Simulation summary

Compound, Space group, Functional, Remark, Total spin moment [μB/formula unit]
α-Ta5Si3, I4/mcm, DFT-r2SCAN, -, 0.00
FeMoO4Cl, No. 129, r²SCAN+rVV10, not the ground state, 5.00
HfV, No. 187, AM05, another spin order may be lower, 1.10
C4N6, No. 64, r²SCAN+rVV10, -, 0.00